Calculations on rubidium barium bismuth oxide (RbBa₂BiO₅) (space group Immm) (at 300 K) with r2SCAN yield a lattice thermal conductivity of 1.8 W/(m K), an isotopically pure lattice thermal conductivity of 1.8 W/(m K), a lattice thermal conductivity in 100 nm grains of 1.5 W/(m K), a lattice thermal diffusivity of 0.95 mm²/s, an isochoric heat capacity of 1.91 MJ/(m³ K) and a heat capacity weighted anharmonic linewidth percent of frequency of 6.9.
Calculations on CeNH (space group F-43m) with HSE06 yield a theoretical least direct gap of 2.70 eV, a theoretical band gap with spin-orbit coupling of 2.48 eV and a theoretical least direct gap with spin-orbit coupling of 2.60 eV.
With r2SCAN shifted to the HSE06 gap + SOC, we obtain for Cs4Pb3F10 (space group I4/mmm) a refractive index at long wavelengths of 1.69, an electronic permittivity of 2.86, a refractive index at 589 nm of 1.74, a birefringence at long wavelengths of 0.007, a birefringence at 589 nm of 0.013 and a Abbe number of 18.
With r2SCAN, we obtain for the (001) surface of titanium telluride (Ti₂Te) (space group I4/mmm) (13.1 Å film) a theoretical band gap of 0.00 eV.
With PBEsol, we obtain for thallium silver hafnium telluride (Tl₂Ag₂HfTe₄) (space group P4₂/mcm) (compare: mixture) a volume in PBEsol of 31.39 Å³ per atom and a formation energy in PBEsol of -0.346 eV per atom.
With r2SCAN+rVV10 shifted to the HSE06 gap, we obtain for C₁₂H₈Ca₂O₆ (space group P2₁/c) an onset of direct absorption at 1 per μm of 3.48 eV, a theoretical onset above band gap of 0.02 eV, an onset of direct absorption at 10 per μm of 3.50 eV, a direct absorption at 589 nm of 0.00 per μm and an efficiency of an ideal solar cell 0.5 μm thick by direct absorption of 1.3 %.
With r2SCAN, we obtain for the (001) surface of Y4Rh3Zn (space group Pmmm) (ending in YRh over YZn) a work function of 3.16 eV.
Calculations on corundum-type Ta₂Mg₄O₉ with r2SCAN yield a highest mode slope of 3.8 cm-1/GPa, a highest mode Gruneisen parameter of 0.75, a least Gruneisen parameter of modes from 50 cm-1 of 0.45 and a bulk modulus of 163 GPa.